Calculated properties

According to r2SCAN, orthorhombic LiCoN (Pnma, no. 62) has a formation energy relative to the convex hull of 14 meV atom⁻¹, a cohesive energy Ec of 3.95 eV atom⁻¹ and a volumetric mass density of 4.39 g/cc.

At the r2SCAN level, tetragonal LaNiIrGe2 (P4/nmm, no. 129) shows a product of resistivity and electron mean free path along the least favourable axis of 57.9 ×10⁻¹⁶ Ω m².

According to LDA, triclinic Rh4BiP3S4 (P1, no. 1) (P1-type order, 42% pairs of dissimilar atoms) has an average electron effective mass of 1.69 m₀.

At the r2SCAN level, orthorhombic V3MoRh4 (Pmma, no. 51) shows a volumetric mass density of 9.95 g/cc.

According to r2SCAN+rVV10 shifted to the HSE06 gap, tetragonal Cs3Hg2Cl2F5 (I4/mmm, no. 139) has a direct optical absorption onset E_onset at 1 μm⁻¹ of 4.37 eV, a calculated offset of the absorption onset above the band gap of 1.34 eV, a direct optical absorption onset E_onset at 10 μm⁻¹ of 4.77 eV, an absorption coefficient at 589 nm from direct transitions of 0.00 per μm and an ideal PCE at 0.5 μm absorber thickness (direct transitions only) of 0.0 %.

At the r2SCAN level, Dy3FeGaS7 (P63) shows a mean Bader effective charge QB of Dy of 1.99 e, a mean Bader effective charge QB of Fe of 1.07 e, a mean Bader effective charge QB of Ga of 1.32 e and a mean Bader effective charge QB of S of -1.19 e.

At the GAM level, the tetragonal CaCoMnGe2 (100) surface (I-4m2, no. 119) (5.9 Å thin film) shows a N(E) within ~0.2 eV of EF of 0.750 states/eV per atom and a largest atomic spin magnetic moment of 3.505 μB.

According to r2SCAN, monoclinic TiWNiAl5 (P2, no. 3) has an atomic volume of 14.5 Å³/atom.

According to r2SCAN with HSE06 band edges, hydrogen at an interstitial site (H_i) in orthorhombic CaC2O4 (Pmna, no. 53) has a zero-phonon transition energy for hole capture by the q = 0 defect of 3.14 eV, a structural relaxation energy after a defect of charge 0 captures a hole of 1.20 eV, a mean energy of the phonons coupled to hole capture by a centre of charge 0 of 148 meV, a lower-bound Huang-Rhys factor for capture of a hole by the defect with charge 0 of 8.1, a classical activation barrier to radiationless hole capture at a centre of charge 0 of 0.78 eV and a peak emission energy Eem for hole capture at charge 0 (if radiative) of 1.93 eV.

At the r2SCAN level, GaSnAsO6 (P312) shows a bulk modulus of 221 GPa.

At the r2SCAN level, cubic Ca3SnN (Pm-3m, no. 221) shows an unscreened intraband plasma energy of 3.06 eV, a position of the lowest plasmon resonance of 7.22 eV, an opaque-surface solar absorptance α_sol of 67 %, a visible light transmittance of a 10 nm film of 78 % and an interband ε2 averaged over 800–2500 nm of 10.

At the HSE06 level, tetragonal Si39C41 (I-4m2, no. 119) shows a calculated band gap of 1.17 eV.

At the vdW-DF3-opt2 level, trigonal GeSi10C5 (P3m1, no. 156) (at a pressure of 4 GPa) shows a N(E) within ~0.4 eV of EF of 0.262 states/eV per atom.

At the r2SCAN level, hexagonal Mo4Co3 (P6/mmm, no. 191) shows an average on-site plus induced spin moment μs per Co of 1.6 μB.

According to HSE06, C20H11N3 (P-1) has a calculated band gap of 1.96 eV.

According to PET-OMat-S (machine-learned potential), a substitutional antimony impurity at the tin site (Sb_Sn) in rhombohedral Ca4Sn3GeN8 (R-3m, no. 166) (site fraction 1/6) has a substitution energy of 1.07 eV.